VTc(110) [Pm-3m] grown on ScTaO₄(110) [P2/c] | r2SCAN+rVV10 (remark: this method failed a lab check: work of separation) | ideal work of separation (W_sep): 1.92 J/m^2
C₉H₁₀N₄O₄ (P-1, No. 2) | r2SCAN+rVV10 | hull distance: 462 meV per atom | cohesive energy per atom: 4.66 eV/atom | mass density: 1.59 g/cm^3
Cs₂Pu₃O₈(TeO₃)₂ (P-1, No. 2) | r2SCAN+U | hull distance: 65 meV per atom | mass density: 6.03 g/cm^3
KAuGe₂ (P4/mmm, No. 123) | LDA | V/N: 40 Å^3/atom
BaAu₂Ga₂ (I4/mmm, No. 139), under uniaxial strain of +1.5% in the [001] direction | PBEsol (remark: without LO-TO splitting) | maximum zone-center phonon frequency (no LO-TO splitting): 164 cm-1
Ac₃Tc₂O₁₀ (C2/m, No. 12) | HSE06 | largest absolute integrated magnetization in any Tc atomic sphere: 0.23 Bohr magnetons
RbSrCeCl₆ (P-31c, No. 163) | r2SCAN+U | hull distance: 49 meV per atom | mass density: 2.64 g/cm^3
KSn(SO4)F (P-1), electrons | r2SCAN+SOC | 600 K Seebeck coefficient when doped to 1e+18 carriers per cubic centimeter: -709 μV K⁻¹ | 600 K Seebeck coefficient when doped to 1e+19 carriers per cubic centimeter: -511 μV K⁻¹ | 600 K Seebeck coefficient when doped to 1e+20 carriers per cubic centimeter: -317 μV K⁻¹ | 600 K Seebeck coefficient when doped to 1e+21 carriers per cubic centimeter: -142 μV K⁻¹
La₂I₃Br₂ (P2₁/m, No. 11) | r2SCAN+D4 | modulus of rigidity (G): 13 GPa | modulus of elasticity in tension: 32 GPa
Y₂CTe (R-3m, No. 166) | r2SCAN | compression modulus: 91 GPa
CaY₄S₇ (Cm, No. 8) | r2SCAN (remark: signs depend on the cell's orientation) | ionic Pockels tensor component r13^ion: -2.53 pm/V | ionic Pockels tensor component r33^ion: 2.43 pm/V | ionic Pockels tensor component r53^ion: -2.05 pm/V | ionic Pockels tensor component r23^ion: 1.49 pm/V | ionic Pockels tensor component r51^ion: -1.11 pm/V | ionic Pockels tensor component r11^ion: -1.18 pm/V
Ga₇BN₈ (Cm, No. 8), B on the N site, 4b site (0.08, 0.28, 0.53) | r2SCAN with HSE06 band edges (remark: further charges may be stable) | full width at half maximum of the emission band at 300 K for hole capture at charge -1: 0.42 eV
Heusler Cu₂HfAl | r2SCAN | compression modulus: 149 GPa
W₂RuB₂ (P4/mbm, No. 127), neutral B-site vacancy, 30-atom host supercell, chemical potentials taken from the elemental phases | PET-OMat-S (machine-learned potential) | formation energy: 1.9 eV
Nb-terminated NbB₂(0001) (aluminium diboride type) covered by Cu₃Au(111) | r2SCAN+rVV10 | separation work: 4.06 J/m^2 | W_adh (upper limit 2 × metal surface energy): 3.26 J/m^2 | contact angle (CA): 0 deg | interfacial separation: 2.20 angstrom
Au2ZrAl (Fm-3m) | r2SCAN | unscreened plasma energy of the conduction electrons: 5.49 eV | position of the lowest plasmon resonance: 13.04 eV | localized surface plasmon resonance quality factor −ε_1/ε_2 at 633 nm: 0.07 | opaque-surface solar absorptance α_sol: 43 % | visible light transmittance of a 10 nm film: 23 % | mean interband ε″ (800–2500 nm): 18
junction between Ge and ZnₓMg₁₋ₓSe (x = 0.9375) on Ge(110) | HSE06+SOC (remark: this method failed a lab check: barrier for electrons) | CBM of the second layer relative to the first layer: 0.034 eV
CoC₂O₄·2H₂O (20-1) (C2/c, No. 15), top layer 2 H, then O, from the bulk band edges | HSE06 | CBM depth below vacuum: 2.0 eV
Rb₂CrBr₂Cl₂ (Cmce, No. 64) | r2SCAN+U+rVV10 shifted to the HSE06 gap | RI (long-wavelength limit): 1.80 | ε_inf: 3.23 | index of refraction n for 589 nm light: 1.91 | long-wavelength birefringence: 0.110 | birefringence value (Δn) at λ = 589 nm: 0.235 | V_d: 5.0
SrMgCdBr₆ (P-31c, No. 163) | r2SCAN+rVV10 shifted to the HSE06 gap | RI (long-wavelength limit): 1.85 | ε_inf: 3.41 | index of refraction n for 589 nm light: 1.89 | long-wavelength birefringence: 0.016 | birefringence value (Δn) at λ = 589 nm: 0.018 | V_d: 31
Y₆IrGe₂ (P-62m, No. 189) | r2SCAN | total spin magnetization with SOC: 1.66 μB per formula unit
La₈Sb₅Se (I-4, No. 82) | r2SCAN+rVV10 | ρλ figure of merit along the worst transport axis: 31.9 ×10⁻¹⁶ Ω m²
CdSnTeO₆ (P312, No. 149), in the CdGeTeO₆ lattice | BEEF-vdW | lowest Γ-point phonon frequency excluding acoustic modes (imaginary reported as negative): 99.74 cm-1
Na2AgHgF8 (P-1) | r2SCAN | ΔE_f: -1.9 eV/atom